According to vdW-DF-C09, the (100) surface of FeRh₂Pt intermetallic (I4̄m2) (7.6 Å film) (remark: doubtful: it includes the strain energy of another functional's geometry) has a surface energy of 2.91 J/m2.
At the r²SCAN level, the chalcopyrite magnesium silicon phosphide(116) surface shows a surface energy of 1.05 J/m2.
At the r²SCAN level, the (311) surface of gadolinium zinc oxide Gd₂ZnO₄ (C2/m) (terminated by half a layer of Gd₂ZnO, with half a layer of O, half a layer of O, half a layer of Gd₂ZnO and Gd₂ZnO beneath) shows a surface energy of 0.87 J/m2.
At the r2SCAN+rVV10 level, the (013) surface of La2NiGa (Amm2) (no spin) shows a surface energy of 1.05 J/m2.
According to HSE06, the (112̄0) surface of yttrium copper silicide YCuSi (P6̄m2) (12.2 Å film) (remark: doubtful: it includes the strain energy of another functional's geometry) has a surface energy of 1.58 J/m2.
According to r2SCAN+rVV10, the Hf1 Li2 O6 Te1(21̄1̄6) surface (R3) has a surface energy of 1.73 J/m2.
At the PBEsol level, the As1 Sc3 Te2(101̄) surface (C2/m) shows a surface energy of 0.54 J/m2.
At the r²SCAN level, the Al2 B2 Na2 O7(0001) surface (P3̄1c) shows a surface energy of 0.43 J/m2.
At the r²SCAN level, the (303̄1) surface of CaRh₃Ga₂ intermetallic (P6/mmm) shows a surface energy of 1.56 J/m2.
At the r²SCAN level, the (130) surface of potassium copper zirconium selenide KCuZrSe₃ (Cmcm) shows a surface energy of 0.38 J/m2.
At the r²SCAN level, the (111) surface of platinum cadmium silicide Pt₅CdSi (P4/mmm) shows a surface energy of 1.62 J/m2.
At the MEAM (force field) level, the (100) surface of Fe₇Co intermetallic (I4/mmm) (9.9 Å film) shows a surface energy of 2.35 J/m2.
At the r2SCAN+rVV10+SOC level, the Ag2 S2 Sn1 Te1(100) surface (Cmc2₁) (18.4 Å film) (remark: doubtful: it includes the strain energy of another functional's geometry) shows a surface energy of 0.31 J/m2.
According to r²SCAN, the (103) surface of lanthanum iridium tantalum oxide La₂IrTa₃O₁₂ (P2₁) has a surface energy of 1.38 J/m2.
At the r²SCAN level, the (241̄) surface of NaYO₂ (sodium yttrium oxide) (C2/c) shows a surface energy of 0.84 J/m2.
At the r²SCAN level, the (001) surface of VMo2O6 (P42/mnm) (ending in half a plane of VO2 over Mo) shows a surface energy of 1.59 J/m2.
At the HSE03 level, the (100) surface of V₈Cr intermetallic (I4/mmm) (4.4 Å film) (remark: doubtful: it includes the strain energy of another functional's geometry) shows a surface energy of 2.65 J/m2.
At the r2SCAN+rVV10 level, the (101̄1) surface of potassium tin arsenide KSnAs (P6₃mc) (remark: may be polar) shows a surface energy of 0.63 J/m2.
According to r²SCAN, the (601̄) surface of copper magnesium oxide CuMg₄O₅ (C2/m) (CuMg₄O₅-terminated, with CuMg₄O₅ beneath) has a surface energy of 1.15 J/m2.
At the r²SCAN level, the (101̄0) surface of YMgGa intermetallic (P6̄2m) (Y-terminated, with Ga beneath) shows a surface energy of 1.42 J/m2.
According to r²SCAN, the (210) surface of Ca6ZrO8 (Fm-3m) has a surface energy of 1.31 J/m2.
At the r²SCAN level, the cubic zirconium oxysulfide(210) surface shows a surface energy of 1.06 J/m2.
At the r2SCAN+rVV10 level, the (110) surface of ThAs (Fm-3m) (ending in half a plane of ThAs over ThAs) shows a surface energy of 1.53 J/m2.
At the r2SCAN+rVV10 level, the B12 H18 N2 Na2(101̄0) surface (P3̄m1) (H-terminated, with H and NaN beneath) shows a surface energy of 0.15 J/m2.
According to r²SCAN, the (101̄0) surface of yttrium copper tin sulfide Y₃CuSnS₇ (P6₃) has a surface energy of 0.58 J/m2.
According to r2SCAN+rVV10, the (0001) surface of scandium indium sulfide Sc₆In₅S₁₁ (P3̄m1) has a surface energy of 0.21 J/m2.
At the r²SCAN level, the (101̄4) surface of potassium samarium oxide KSmO₂ (R3̄m) shows a surface energy of 0.64 J/m2.
At the r²SCAN level, the (100) surface of TiTa (P4/nmm) (11.4 Å film) shows a surface energy of 2.12 J/m2.
According to r²SCAN, the (112̄1) surface of magnesium cobalt boride MgCo₃B₂ (P6/mmm) (no spin) has a surface energy of 2.56 J/m2.
According to r²SCAN, the (110) surface of PtSbSe (P213) (ending in Se over Pt2SbSe) has a surface energy of 0.65 J/m2.
At the r2SCAN+rVV10 level, the (010) surface of YSi (Cmcm) shows a surface energy of 0.95 J/m2.
According to r²SCAN, the (110) surface of NbW₃Mo₂ intermetallic (Imma) (6.1 Å film) has a surface energy of 3.67 J/m2.